ScMnSb in P-62m / r²SCAN / volume of the conventional unit cell (Z = 3): 181.0 Å³ / volume per atom: 20.11 Å³
bismuth oxyselenide (Bi2O2Se) in I4/mmm / rev-vdW-DF2 / volume of the conventional unit cell: 187.6 Å³ / number of atoms in the cell: 10
CrMn2Pt in P4/mmm / PBEsol (remark: doubtful) / volume of the conventional unit cell: 49.23 Å³ / number of formula units Z: 1
cubic dilithium sulfide / PET-OMat-S (machine-learned potential) / volume of the conventional unit cell: 184.9 Å³ / number of formula units Z: 4 / volume per atom: 15.41 Å³
SnPt2S4Se2 in P3m1 / rev-vdW-DF2 / volume of the conventional unit cell: 186.0 Å³ / number of formula units Z: 1
α-iron(II) orthosilicate / PBE+U / volume of the conventional unit cell: 321.2 Å³ / number of atoms in the cell: 28
CdGa4Bi4Se in R3m / PBEsol / volume of the conventional unit cell (hexagonal axes, Z = 3): 931.0 Å³
Cu2Ga4As2SeS3 in C2 / PET-MAD-S 1.6 (machine-learned potential) / volume of the conventional unit cell: 494.6 Å³ / number of formula units Z: 2
B2 MgAu / revPBE / volume of the conventional unit cell: 36.95 Å³ / number of formula units Z: 1 / volume per atom: 18.48 Å³
IrNi3GeSi3 in Pm / BLYP / volume of the conventional unit cell: 113.3 Å³ / number of formula units Z: 1
Mo2GaC in R3m / SevenNet-l3i5 (machine-learned potential) / volume of the conventional unit cell (hexagonal axes): 161.9 Å³ / number of atoms in the cell: 12 / volume per atom: 13.50 Å³
RaO in P63/mmc / HSE06 / volume of the conventional unit cell (Z = 2): 89.87 Å³
tin(II) oxide (SnO) in P213 / vdW-DF-cx / volume of the conventional unit cell: 143.5 Å³ / number of atoms in the cell: 8
zirconium(IV) oxide (ZrO2) in P42/nmc / PBE / volume of the conventional unit cell: 68.66 Å³ / number of formula units Z: 2
BaPbSO6 in P312 / PBEsol / volume of the conventional unit cell: 130.6 Å³ / number of formula units Z: 1
W3GaC2 in P63/mmc / r²SCAN / volume of the conventional unit cell (Z = 2): 148.7 Å³